First-principles data

Within r²SCAN+U shifted to the HSE06 gap, Na<sub>3</sub>Ba<sub>2</sub>UO<sub>6</sub> in No. 12 is found to have a refractive index at long wavelengths of 1.83, an electronic permittivity of 3.36, a refractive index at 589 nm of 1.87, a birefringence at long wavelengths of 0.084, a birefringence at 589 nm of 0.092 and a Abbe number of 32.
Within r²SCAN shifted to the HSE06 gap + SOC, Sr<sub>2</sub>HgO<sub>2</sub>At<sub>2</sub> in No. 12 is found to have a refractive index at long wavelengths of 2.22, an electronic permittivity of 4.94, a refractive index at 589 nm of 2.35, a birefringence at long wavelengths of 0.096, a birefringence at 589 nm of 0.127 and an onset of direct absorption at 1 per μm of 2.77 eV.
In experiments on FeS2 (Pa-3), the refractive index is 2.5 (pyrite type, at 496 nm) and the electronic permittivity is 21.32 (infrared reflectivity oscillator fit). iron pyrite (FeS<sub>2</sub>) was studied in r²SCAN shifted to the HSE06 gap, where its refractive index at long wavelengths equals 3.44, its electronic permittivity equals 11.8, its refractive index at 589 nm equals 3.78, its onset of direct absorption at 1 per μm equals 2.88 eV, its theoretical onset above band gap equals 0.65 eV and its onset of direct absorption at 10 per μm equals 3.14 eV.
Cs8Sb2Se in Immm was studied in r²SCAN+rVV10 shifted to the HSE06 gap, where its refractive index at long wavelengths equals 2.44, its electronic permittivity equals 5.97, its refractive index at 589 nm equals 3.26, its birefringence at long wavelengths equals 0.107, its birefringence at 589 nm equals 1.001 and its onset of direct absorption at 1 per μm equals 1.56 eV.
Within r²SCAN shifted to the HSE06 gap, TlPt<sub>2</sub>S<sub>3</sub> in No. 164 is found to have a refractive index at long wavelengths of 3.42, an electronic permittivity of 11.7, a refractive index at 589 nm of 4.25, a birefringence at long wavelengths of 0.182, a birefringence at 589 nm of 1.594 and an onset of direct absorption at 1 per μm of 1.59 eV.
Cd<sub>2</sub>VO<sub>3</sub>(PO<sub>4</sub>) in No. 8 was studied in r²SCAN shifted to the HSE06 gap, where its refractive index at long wavelengths equals 1.90, its electronic permittivity equals 3.61, its refractive index at 589 nm equals 1.95, its birefringence at long wavelengths equals 0.057, its birefringence at 589 nm equals 0.060 and its Abbe number equals 27.
Within r²SCAN shifted to the HSE06 gap, Pb<sub>2</sub>UO<sub>2</sub>(PO<sub>4</sub>)<sub>2</sub> in No. 2 is found to have a refractive index at long wavelengths of 1.84, an electronic permittivity of 3.39, a refractive index at 589 nm of 1.88, a birefringence at long wavelengths of 0.076, a birefringence at 589 nm of 0.065 and a Abbe number of 30.
LaPuN<sub>3</sub> in No. 2 was studied in r²SCAN shifted to the HSE06 gap, where its refractive index at long wavelengths equals 3.06, its electronic permittivity equals 9.35, its refractive index at 589 nm equals 3.70, its birefringence at long wavelengths equals 0.456, its birefringence at 589 nm equals 1.154 and its onset of direct absorption at 1 per μm equals 1.73 eV.
Tl2BiNpO6 in Fm-3m was studied in r²SCAN shifted to the HSE06 gap, where its refractive index at long wavelengths equals 2.56, its electronic permittivity equals 6.57, its refractive index at 589 nm equals 2.93, its onset of direct absorption at 1 per μm equals 1.99 eV, its theoretical onset above band gap equals 0.06 eV and its onset of direct absorption at 10 per μm equals 2.10 eV.
Within r²SCAN shifted to the HSE06 gap + SOC, Rb<sub>2</sub>TlYCl<sub>6</sub> in No. 14 is found to have a refractive index at long wavelengths of 1.73, an electronic permittivity of 2.98, a refractive index at 589 nm of 1.76, a birefringence at long wavelengths of 0.013, a birefringence at 589 nm of 0.015 and a Abbe number of 30.
Within r²SCAN+U shifted to the HSE06 gap, Mn2(CO3)3 in P1 is found to have a refractive index at long wavelengths of 1.82, an electronic permittivity of 3.31, a refractive index at 589 nm of 1.99, a birefringence at long wavelengths of 0.218, a birefringence at 589 nm of 0.416 and an onset of direct absorption at 1 per μm of 2.41 eV.
Within r²SCAN shifted to the HSE06 gap, double perovskite Ba<sub>2</sub>ErRuO<sub>6</sub> (remark: 4f levels left out) is found to have a refractive index at long wavelengths of 2.26, an electronic permittivity of 5.13, a refractive index at 589 nm of 2.42, an onset of direct absorption at 1 per μm of 2.90 eV, a theoretical onset above band gap of 0.72 eV and an onset of direct absorption at 10 per μm of 2.99 eV.